According to HSE06 hybrid DFT, yttrium tin germanide (YSnGe) (space group P6₃/mmc) has a conventional cell volume of 149.0 Å³ and a number of atoms in the cell of 6.
According to r2SCAN meta-GGA, lead magnesium oxide (Pb₂MgO₅) (space group Cmcm) has a conventional cell volume (32 atoms) of 465.6 Å³.
According to DFT (PBEsol), potassium chromium oxide (KCrO₂) (space group C2/m) has a conventional cell volume of 93.33 Å³ and a number of formula units Z of 2.
At the r2SCAN+D3(BJ) level, Si4C2SnGe (space group I-4) shows a conventional cell volume of 252.5 Å³ and a number of formula units Z of 2.
According to r2SCAN meta-GGA, half-Heusler IrNbGe (space group F4̄3m) has a conventional cell volume (12 atoms) of 214.6 Å³ and a volume per atom of 17.88 Å³.
According to r2SCAN meta-GGA, TlGeI₃ (space group Pnma) has a conventional cell volume of 751.4 Å³, a number of atoms in the cell of 20 and a volume per atom of 37.57 Å³.
According to r2SCAN meta-GGA, Ta₄BeAl intermetallic (space group P4/mcc) has a conventional cell volume of 190.8 Å³ and a number of formula units Z of 2.
According to DFT (PBE), Mg2Zn2Se3Te (space group Cm) has a conventional cell volume of 428.8 Å³, a number of formula units Z of 2 and a volume per atom of 26.80 Å³.
According to DFT (PBE), Heusler AlAu₂Mn has a conventional cell volume of 262.3 Å³ and a number of atoms in the cell of 16.
According to r2SCAN meta-GGA, indium selenide (InSe) (space group I4/mcm) has a conventional cell volume of 453.1 Å³ and a number of formula units Z of 8.
According to rev-vdW-DF2, Mn3GeO4 (space group Cm) has a conventional cell volume of 185.3 Å³ and a number of formula units Z of 2.
At the PET-OMat-S (machine-learned potential) level, cesium iron antimonide (CsFe₂Sb₂) (space group I4/mmm) (remark: doubtful: the cells may differ in a second way, such as a distortion that only some of them made, so their differences needn't come from the stated change) shows a conventional cell volume of 262.5 Å³, a number of atoms in the cell of 10 and a volume per atom of 26.25 Å³.
At the DFT-LDA level, tin zirconium oxide (SnZrO₃) (space group P4mm) shows a conventional cell volume (5 atoms) of 69.37 Å³.
According to rVV10, InBi₂SbTe₆ (space group Cm) has a conventional cell volume of 697.3 Å³ and a number of formula units Z of 2.
According to DFT (PBEsol), calcium manganese oxide (Ca₂MnO₄) (space group I4/mmm) (remark: not the ground state) has a conventional cell volume (Z = 2) of 158.9 Å³.
At the HISS level, barium platinum silicide (BaPt₂Si) (space group P6₃/mmc) shows a conventional cell volume of 181.3 Å³ and a number of formula units Z of 2.
According to PET-OMat-S (machine-learned potential), ZrTaN2 (space group P-3m1) has a conventional cell volume of 47.09 Å³ and a number of formula units Z of 1.
At the WC level, sodium lanthanum selenide (NaLaSe₂) (space group R3̄m) shows a conventional cell volume (hexagonal axes) of 335.5 Å³ and a number of atoms in the cell of 12.
At the GFN1-xTB (tight binding) level, Al₄PAs₃ (space group Amm2) shows a conventional cell volume of 344.6 Å³, a number of formula units Z of 2 and a volume per atom of 21.53 Å³.
According to DFT (PBE), sodium tantalum niobium oxide (Na₂TaNbO₆) (space group R3) has a conventional cell volume (hexagonal axes) of 368.0 Å³, a number of formula units Z of 3 and a volume per atom of 12.27 Å³.
At the r2SCAN meta-GGA level, NaLi2MgF5 (space group Cmcm) shows a conventional cell volume of 361.4 Å³ and a number of formula units Z of 4.
At the DFT-LDA level, Rb₃TeF (space group Pm3̄m) shows a conventional cell volume (Z = 1) of 152.7 Å³.
At the r2SCAN meta-GGA level, scandium gallium phosphide (Sc₃GaP₄) (space group Pm) shows a conventional cell volume (Z = 1) of 178.9 Å³ and a volume per atom of 22.36 Å³.
According to DFT (PBE), η-Zn₂Mg has a conventional cell volume of 201.1 Å³ and a number of formula units Z of 4.
According to r2SCAN meta-GGA, Mn4WN5 (space group P21) has a conventional cell volume (20 atoms) of 247.4 Å³.
According to PET-MAD-S 1.6 (machine-learned potential), yttrium scandium oxide (YScO₃) (space group R3c) has a conventional cell volume (hexagonal axes) of 385.0 Å³ and a number of formula units Z of 6.
At the r2SCAN meta-GGA level, RbLiZn2O3 (space group P42/mnm) shows a conventional cell volume of 363.2 Å³, a number of atoms in the cell of 28 and a volume per atom of 12.97 Å³.
At the r2SCAN meta-GGA level, BaCu2Al9 (space group I41/amd) shows a conventional cell volume of 842.9 Å³, a number of atoms in the cell of 48 and a volume per atom of 17.56 Å³.
According to PET-OMat-S (machine-learned potential), MgCdS2 (space group R3m) has a conventional cell volume (hexagonal axes) of 295.2 Å³ and a number of formula units Z of 3.
At the DFT-LDA level, SnGe₁₂Si₃ (space group P3m1) shows a conventional cell volume (16 atoms) of 351.5 Å³.
At the DFT (PBEsol) level, tin oxide (SnO₂) (space group P6₃/mmc) shows a conventional cell volume (Z = 4) of 346.0 Å³ and a volume per atom of 28.83 Å³.
According to DFT (PBE), ZnSnN2 (space group R3m) has a conventional cell volume (hexagonal axes) of 168.9 Å³ and a number of atoms in the cell of 12.